First-principles data

Ho1 K1 S4 Si1 in P21 by r2SCAN (remark: 4f levels left out) → energy above the convex hull 0.0 meV/atom, mass density 3.47 g/cm^3